DFT results

[DFT-r2SCAN] HfNi9Si2 (P4/mmm): absorption of a small sphere in water (400 to 700 nm) = 15 μm²/μm³, absorption of a small sphere in water (700 to 1350 nm) = 2.7 μm²/μm³
[DFT-r2SCAN] Li₄FeN₂ (P1̄, No. 2): rms displacement along one axis at 298 K (Li) = 0.129 Å, rms displacement along one axis at 298 K (Fe) = 0.094 Å, rms displacement along one axis at 298 K (N) = 0.102 Å
[r2SCAN + SOC] LaMg₂Ni₉ (R3̄m, No. 166): orbital moments (spins along c, La) = -0.004 μB
[DFT-r2SCAN] RbCaPO₄ (P2₁/m, No. 11): formation energy = -2.8 eV/atom
[DFT-PBEsol] KRhTe₂ (P3̄m1, No. 164): elastic Debye temperature = 226.2 K
[r2SCAN+rVV10] BaAgScSe₃ (P2₁/m, No. 11): distance to the next valence band = 0.23 eV
[r2SCAN with HSE06 band edges] palmierite (K₂Pb(SO₄)₂), vanadium substituting for Pb (remark: further charges may be stable): transition level below conduction band (+3/+2) = 5.62 eV, transition level above valence band (+2/+1) = 1.24 eV, transition level below conduction band (+2/+1) = 4.82 eV, transition level above valence band (+1/0) = 2.70 eV, transition level below conduction band (+1/0) = 3.37 eV
[HSE06 + SOC] P₂TeSe₆ (R3, No. 146): undoped Seebeck coefficient (900 K) = 318 μV/K
[DFT-r2SCAN] TaW₄Cr (P4/mmm, No. 123): nearest neighbours (W–Cr) = 2.67 Å, nearest neighbours (W–W) = 2.72 Å, nearest neighbours (Ta–W) = 2.77 Å
[SevenNet-0 (machine-learned potential)] SrRu₂As₂ (I4/mmm, No. 139): formation energy = -0.7 eV/atom
[DFT-r2SCAN] TaFeSi (Pnma, No. 62): mean Bader charge (Ta) = 1.11 e, mean Bader charge (Fe) = -0.13 e, mean Bader charge (Si) = -0.98 e
[DFT-r2SCAN] Fe4Ni (Fmmm): net magnetic moment = 2.3 μB/atom; vs observed: Fe0.8Ni0.2 (alloy): saturation moment per atom 2.22 μB
[DFT-r2SCAN] Ag₃SI (R3, No. 146): electron Frohlich coupling = 0.955, electron polaron binding = 13 meV, electron polaron mass = 0.23 m_e, hole Frohlich coupling = 2.48, hole polaron binding = 34 meV, hole polaron mass = 2.1 m_e
[r2SCAN+rVV10] t-HfO₂ (100)/SrZrN₂ (101̄4) interface: work of separation = 2.03 J/m², shortest distance across = 2.15 Å, interface dipole = 1.33 eV
[r2SCAN+rVV10] MgAgBi (210) surface (Pnma, No. 62): work function = 4.3 eV
[DFT-PBEsol] LaZnGe₂ (Cmcm, No. 63): density of states within about 0.2 eV of the Fermi level = 0.355 states/eV per atom
[DFT-r2SCAN] Ca4AcO(BO3)3 (Cm): electrons per atom (filled shells, O 2p) = 5.1, band centre from the valence band top (filled shells, O 2p) = -2.34 eV
[r2SCAN+rVV10 with HSE06 band edges] HgCdSeS (R3m, No. 160), vanadium substituting for Cd, in the growth that favours it most (remark: further charges may be stable): formation energy with Fermi level at valence band top (charge +3) = 0.75 eV, formation energy with Fermi level at valence band top (charge +2) = 0.64 eV, formation energy with Fermi level at valence band top (charge +1) = 0.49 eV
[DFT-r2SCAN] Y₅Mg₄Al (001) surface (P4/mmm, No. 123), outermost layer Y, subsurface Mg, Y and Al: work function = 3.0 eV
[HSE06+D3] YIrSeS₂ (Pnma, No. 62): computed least direct gap = 1.89 eV, computed band gap with spin-orbit coupling = 1.81 eV, density = 7.80 g/cm³, energy above competing phases = 31 meV/atom
[DFT-r2SCAN] Ba₃AlGe₂ (Pnma, No. 62): energy above hull = 47 meV/atom, cohesive energy = 3.48 eV/atom, density = 4.66 g/cm³
[DFT-r2SCAN] NiPd₆Zn₅ (Cmmm, No. 65): log moment slope with log volume = 2.15, hydrostatic bulk modulus = 162 GPa
[rev-vdW-DF2] MoSTe (R3m, No. 160), +2% biaxial strain in the (0001) plane, other dimensions held: computed band gap = 0.3 eV
[DFT-r2SCAN] HfRhPdPt (Pmmm, No. 47): elastic constant (C11) = 333 GPa, elastic constant (C12) = 173 GPa, elastic constant (C13) = 184 GPa, elastic constant (C22) = 322 GPa, elastic constant (C23) = 179 GPa, elastic constant (C33) = 330 GPa